LiZnVO4 (Ima2) was studied in r²SCAN, where its enthalpy of formation equals -2.2 eV per atom.